Calculated properties

## orthorhombic scandium zirconium palladium silicide Sc2ZrPd4Si4 (space group Immm)
r²SCAN results
interband part of Im ε(ω) at a photon energy of 0.5 eV: 36
interband part of Im ε(ω) at a photon energy of 0.75 eV: 20
interband part of Im ε(ω) at a photon energy of 1 eV: 21
interband part of Im ε(ω) at a photon energy of 1.25 eV: 28
interband part of Im ε(ω) at a photon energy of 1.5 eV: 25
interband part of Im ε(ω) at a photon energy of 2 eV: 18

## P3121 BaZnO2(10-10) on P3m1 CuScS2(11-20)
r²SCAN+rVV10 with HSE06 band edges results
valence band offset Ev(BaZnO2) − Ev(CuScS2): -1.57 eV
conduction band offset Ec(BaZnO2) − Ec(CuScS2): 0.56 eV

## trigonal Mg-Zr-Co compound Mg3ZrCo8 (space group P3m1)
r²SCAN results
mean Bader effective charge QB of Mg: 1.57 e
mean Bader effective charge QB of Zr: 1.41 e
mean Bader effective charge QB of Co: -0.77 e

## triclinic BaGa2S6Si (space group P1)
DD-r²SCANH with spin-orbit coupling results
calculated energy band gap: 4.49 eV
experimental value: BaGa2S6Si (trigonal, R3): band gap = 3.75 eV

## monoclinic Ce2N2NpSe2 (space group C2/m)
r²SCAN results
DOS at EF with SOC: 0.12 per eV per atom

## orthorhombic niobium nickel boride NbNiB2 (space group Pnma)
r²SCAN + spin-orbit coupling results
remark: The undoped crystal's own electrons and holes change the coefficient by 10 μV/K or more up to 10²¹ per cm³ at 300 K, up to 10²¹ at 600 K and up to 10²¹ at 900 K, and the second set's often at heavier doping and lower temperature too. Those values, of which some even have their sign reversed, hang on the overlap, and on giving electrons and holes the same relaxation time. r2SCAN can close a real gap
ni(300 K): 2.6e+21 cm^-3
ni(600 K): 2.9e+21 cm^-3
ni(900 K): 3.2e+21 cm^-3

## rhombohedral barium nickel oxide Ba6Ni5O15 (space group R32), (11-20) slab, top layer 2 Ba, then BaO2, from the bulk band edges
r²SCAN+U results
surface ionization energy: 3.22 eV

## V2Ru3Ir3 (space group P-6m2)
r²SCAN results
formation energy per atom: -0.36 eV per atom

## tetragonal scandium gallium nitride Sc4Ga2N (space group I4/mmm)
GGA-PBEsol results
elastic stiffness constant C33: 150.9 GPa
elastic stiffness constant C44: 11.29 GPa
Poisson's ratio (Voigt–Reuss–Hill average): 0.334

## tetragonal NiP4Si3 (space group I-42m), negative charge carriers (e⁻)
r²SCAN + spin-orbit coupling results
remark: The undoped crystal's own electrons and holes change the coefficient by 10 μV/K or more up to 10¹⁹ per cm³ at 600 K and up to 10²⁰ at 900 K, and the second set's often at heavier doping and lower temperature too. Those values hang on the gap, and on giving electrons and holes the same relaxation time. r2SCAN usually makes a gap too narrow. HSE06 gives these bands a gap of 0.90 eV
S at carrier concentration 1e+18 cm⁻³ and T = 300 K: -517 μV K⁻¹
S at carrier concentration 1e+19 cm⁻³ and T = 300 K: -322 μV K⁻¹
S at carrier concentration 1e+20 cm⁻³ and T = 300 K: -151 μV K⁻¹
S at carrier concentration 1e+21 cm⁻³ and T = 300 K: -52 μV K⁻¹

## tetragonal thallium mercury tin sulfide Tl2HgSnS4 (space group I-42m)
r²SCAN+rVV10 shifted to the HSE06 gap results
refractive index for 589 nm light polarised normal to the c axis: 3.11
nc(589 nm): 3.24

## Cs2CrBr6 (space group Fm-3m)
HSE06 results
calculated energy band gap: 0.00 eV